Calculated properties

Q: What does r2SCAN+U give for LuCoO3 perovskite [Pnma]?
A: The crystallographic density Dx is 9.41 g/cm³.

Task: estimate the r2SCAN with HSE06 band edges result for a Zn antisite on the Ge site (Zn_Ge) in chalcopyrite zinc germanium phosphide (at the chemical potential limit most favorable to the defect).
Answer: formation energy in the 0 charge state with the Fermi level at the valence band maximum 1.68 eV, formation energy in the -1 charge state with the Fermi level at the valence band maximum 1.81 eV and formation energy in the -2 charge state with the Fermi level at the valence band maximum 2.27 eV